When tetragonal Sc2PSb (P4/mmm, No. 123) is calculated with MACE-MPA-0 (machine-learned potential), the cell volume (4 atoms) is 89.22 Å³. We ran r2SCAN+rVV10 on tetragonal ScTa2Fe3 (P4/mmm, No. 123) and found that its cell volume (Z = 1) is 86.45 Å³. When Ag2O (Fd-3m) is calculated with PET-OMAD-S (machine-learned potential), the cell volume is 824.8 Å³ and the number of atoms in the cell is 24. We ran r2SCAN on orthorhombic Na2La2Ag(BO3)3 (Ima2, No. 46) and found that its cell volume (68 atoms) is 866.3 Å³. When orthorhombic ZrC2N4 (Pca2_1, No. 29) is calculated with r2SCAN+rVV10, the cell volume (28 atoms) is 265.7 Å³. When γ-H4NBr is calculated with r2SCAN+D3(BJ), the cell volume is 130.0 Å³ and the number of atoms in the cell is 12. When monoclinic CmP5 (P2_1/m, No. 11) is calculated with r2SCAN, the cell volume is 251.5 Å³, the number of atoms in the cell is 12 and the volume per atom is 20.96 Å³. We ran r2SCAN on rhombohedral Ca3(PO4)2 (R-3m, No. 166) and found that its cell volume (hexagonal axes) is 444.2 Å³ and its number of formula units Z is 3.